Simulation summary

a (11-20)-oriented LiCa3OsO6 surface in No. 167 (Ca2O2 termination above Ca, from the bulk band edges) was studied in DFT-HSE06, where its surface ionization energy equals 3.97 eV.